Simulation summary

Compound; Symmetry; Case; Theory; net magnetization [μB per atom]
Al1 Zr3; Pm3̄m; -; revPBE; 0.00
Ga2AlVO6; C2/c; -; r2SCAN+U; 0.00
beryllium polonide; F4̄3m; -; HSE06+D3; 0.00
O5 Pr2 S2 Zr2; I4/mmm; at p = 7.5 GPa; TASK; 0.36
V3Fe4Zn; R-3m; -; r²SCAN; 0.59
Fe1 Ge1 Ni4 O8; R3m; -; r2SCAN+U; 0.14
MgFeSb4O12; Cmmm; -; r2SCAN+U; 0.00
Ag1 Ba1 Mn1 Na1 O8 V2; P3m1; -; rMS-RPBEl; 0.36